Computed values

Formula  Space group  Theory  E_above_hull [meV atom⁻¹]  Crystal binding energy relative to isolated atoms [eV atom⁻¹]  Total DOS at the Fermi energy [per eV per atom]  Unenhanced Sommerfeld coefficient γ [mJ/(mol K²)]  Theoretical density [g/cm^3]
Y3S4  C2/m  r2SCAN meta-GGA  0.0  5.84  0.26  4.27  3.83